DFT results

When Nb4VO12 (No. 1) is calculated with r²SCAN+U and HSE06, the largest shear thickness coupling k2 is 23.5 %, the largest clamped film e31f is 2.13 C/m² and the largest harvesting figure is 14.1 GPa. We ran DFT (r2SCAN) on BiNb3(PO4)6 (No. 146) and found that its largest shear thickness coupling k2 is 0.3 %, its largest clamped film e31f is 0.22 C/m² and its largest harvesting figure is 0.45 GPa. We ran DFT (r2SCAN) on Sr4Al6O12Te (No. 217) and found that its largest shear thickness coupling k2 is 1.5 %, its largest clamped film e31f is 0.24 C/m² and its largest harvesting figure is 0.8 GPa. When NbCoSn (No. 216) is calculated with DFT (r2SCAN), the largest shear thickness coupling k2 is 10.0 %, the largest clamped film e31f is 2.02 C/m² and the largest harvesting figure is 12.9 GPa. When BiCrAsO6 (C2) is calculated with r²SCAN+U and HSE06, the largest shear thickness coupling k2 is 46.7 %, the largest clamped film e31f is 5.50 C/m² and the largest harvesting figure is 52.8 GPa. We ran PBEsol+U on GeTa3(PO4)6 (No. 146) and found that its largest shear thickness coupling k2 is 0.8 %, its largest clamped film e31f is 0.15 C/m² and its largest harvesting figure is 0.27 GPa. We ran r²SCAN+rVV10 and r²SCAN on tungsten(IV) selenide (No. 187) and found that its largest shear thickness coupling k2 is 0.3 %, its largest clamped film e31f is 0.21 C/m² and its largest harvesting figure is 0.34 GPa. We ran r²SCAN+rVV10 and r²SCAN on K2SrCdSb2 (No. 26) and found that its largest shear thickness coupling k2 is 6.4 %, its largest clamped film e31f is 0.51 C/m² and its largest harvesting figure is 2.0 GPa.